At the SevenNet-0 (machine-learned potential) level, Ag₄NpO₅ in I4/m, no. 87 shows an elastic constant C44 of 14.29 GPa, a Poisson's ratio (Hill average) of 0.391, a longitudinal speed of sound in a polycrystal of 3.091 km/s, a transverse speed of sound in a polycrystal of 1.310 km/s and an elastic Debye temperature of 177.4 K.

At the PET-OMat-S (machine-learned potential) level, Ca₄LiSn₂ in R3̄m, no. 166 shows an elastic constant C44 of 21.33 GPa, a Poisson's ratio (Hill average) of 0.224, a longitudinal speed of sound in a polycrystal of 4.359 km/s, a transverse speed of sound in a polycrystal of 2.600 km/s and an elastic Debye temperature of 272.8 K.

At the PET-OMat-S (machine-learned potential) level, SrGa2As2 in P63/mmc (on the lattice of SrGa2P2) shows an elastic constant C44 of 42.96 GPa, a Poisson's ratio (Hill average) of 0.268, a longitudinal speed of sound in a polycrystal of 4.892 km/s, a transverse speed of sound in a polycrystal of 2.755 km/s and an elastic Debye temperature of 321.4 K.

According to PET-OMat-S (machine-learned potential), ZnHfO3 in R-3 has an elastic constant C44 of 17.64 GPa, a Poisson's ratio (Hill average) of 0.410, a longitudinal speed of sound in a polycrystal of 4.845 km/s, a transverse speed of sound in a polycrystal of 1.892 km/s and an elastic Debye temperature of 280.0 K.

At the PET-OMAD-S (machine-learned potential) level, Zr2V3Ir in P63/mmc shows an elastic constant C44 of 40.95 GPa, a Poisson's ratio (Hill average) of 0.401, a longitudinal speed of sound in a polycrystal of 4.691 km/s, a transverse speed of sound in a polycrystal of 1.910 km/s and an elastic Debye temperature of 255.8 K.